Calculated properties

| compound | symmetry | method | cell volume V [Å³] | number of formula units Z | volume per atom [Å³] |
|---|---|---|---|---|---|
| monoclinic As3Mo2 | P21/m | PET-MAD-S 1.6 (machine-learned potential) | 183.3 | 2 | 18.33 |